Calculated properties

According to r2SCAN with HSE06 band edges, La vacancy in pyrochlore La2Hf2O7 [Fd-3m] has a zero phonon line (electron capture at charge -2) of 4.87 eV, a relaxation energy (electron capture at charge -2) of 1.40 eV, a mean phonon energy (electron capture at charge -2) of 46 meV, a lower bound on the Huang Rhys factor (electron capture at charge -2) of 30.3, a classical barrier to nonradiative capture (electron capture at charge -2) of 2.15 eV and an emission peak if radiative (electron capture at charge -2) of 3.47 eV.